First-principles data

CaMn2O8 [P-3m1]; r²SCAN+D3(BJ) (remark: without LO-TO splitting); top zone-centre optical mode 1020 cm^-1
largely disordered BePb gate electrode on HfSiO4, with 7 O/nm² at the interface; r²SCAN (remark: a learned potential made the glass; this method failed its lab check); effective workfunction Φ_eff 4.409 eV
C5H7NO5S [P2_1/c]; r²SCAN+rVV10; energy above the ground-state hull 295 meV per atom; atomization energy per atom 4.54 eV atom⁻¹; density ρ 1.74 g/cc
cubic Si (100) deposited on SiO2 (101) [P4_32_12]; r²SCAN+rVV10 with HSE06 band edges; hole barrier from Si into SiO2 4.43 eV; electron barrier from SiO2 into Si -2.05 eV; vs experiment: the interface of SiO2 with Si: valence band offset = 4.7 eV (Si's edge is the higher, approximate; thermally grown amorphous oxide on silicon), conduction band offset = 3.2 eV (SiO2's edge is the higher, polycrystal, n-type polysilicon to thermal gate oxide, internal photoemission threshold)
InGaS2 [Pmn2_1], temperature: 300; r²SCAN+rVV10; phonon thermal conductivity κph in the direction where it is highest, from the Boltzmann equation with r2SCAN at 300 K 9.12 W m-1 K-1; isotopically pure average lattice thermal conductivity at 300 K (r2SCAN, BTE) 6.85 W m-1 K-1; four-phonon scattering rate of heat-carrying phonons normalized to their total rate at 300 K (Boltzmann equation, r2SCAN functional) 5.0 %; MFP below which phonons contribute 50% of κ_lat at 300 K (r²SCAN, BTE) 92.8 nm; κL along a at 300 K (BTE, r2SCAN) 9.12 W m-1 K-1; component of the lattice thermal conductivity tensor along b at 300 K (DFT-r2SCAN, BTE) 3.42 W m-1 K-1
InGa3TeSe2S [Cm]; HSE06+D3(BJ); harmonic average of the effective mass of holes over crystal directions 0.321 m_0; GH 20.21 GPa; Hill Young's modulus EH 50.50 GPa; max. Γ phonon freq. (computed cell) 318.5 cm^-1; energy of mixing ΔE_mix (reference states: In4TeSe2S and Ga4TeSe2S, both in space group Cm) 9.674 meV per atom; ν (Hill average) 0.250
Ti3IrRhIn3 [P-6]; LDA; E_f -0.55 eV atom⁻¹
LaPtNiSi [R3m]; PET-OMat-S (machine-learned potential); E_f -0.85 eV atom⁻¹